We ran r²SCAN+SOC on Ag2SrTe2 (space group P-3m1, trigonal) and found that its Δ_SO is 0.64 eV, its valence-band spin-splitting energy is 0.00 meV, its spin-splitting coefficient α_VB is 0.00 eV Å, its CB spin splitting is 0.00 meV and its conduction-band spin-splitting coefficient α is 0.00 eV Å.

When half-Heusler BiNiY is calculated with r²SCAN+SOC, the Δ_SO is 0.47 eV, the valence-band spin-splitting energy is 0.00 meV, the CB spin splitting is 27 meV and the conduction-band spin-splitting coefficient α is 0.47 eV Å.